Within r2SCAN, YNi3Zn9 (space group No. 12) is found to have a cell volume V of 365.0 Å³ and a number of atoms in the cell of 26.

YLa2Ga3 (space group No. 123) was studied in OFR2, where its unit cell volume equals 147.1 Å³ and its number of atoms in the cell equals 6.

C2Si3O10 (space group C2) was studied in r2SCAN, where its volume of the conventional unit cell (Z = 2) equals 449.0 Å³.

AgGa24B7N32 (space group P1) was studied in r²SCANh, where its volume of the conventional unit cell equals 664.3 Å³, its number of formula units Z equals 1 and its volume per atom equals 10.38 Å³.

AlIn2Ga3PAs5 (space group No. 146) was studied in rSCAN, where its volume of the unit cell (hexagonal axes, Z = 3) equals 869.9 Å³.

NaAuI2 (space group Pmmn) was studied in HSE06, where its volume of the unit cell (Z = 2) equals 315.8 Å³.

ordered In0.4Al0.6Sb (space group No. 44) was studied in r2SCAN, where its volume of the conventional unit cell equals 631.5 Å³ and its number of atoms in the cell equals 20.

Within rev-vdW-DF2, zincblende gallium(III) antimonide (space group No. 216) is found to have a unit cell volume of 241.2 Å³, a number of atoms in the cell of 8 and a volume per atom of 30.15 Å³.

Within PBEsol, CdB4Ga (space group No. 47) is found to have a unit cell volume (Z = 1) of 61.22 Å³.

Within r2SCAN, RbGeSiH (space group P3m1) is found to have a volume of the unit cell (Z = 1) of 88.08 Å³.

Within r²SCANh, BiRhHf15Ti7O48 (space group No. 35) is found to have a unit cell volume (144 atoms) of 1699 Å³.

Within r2SCAN, Ta2Mo2C3 (space group No. 166) is found to have a volume of the unit cell (hexagonal axes, Z = 3) of 247.8 Å³ and a volume per atom of 11.80 Å³.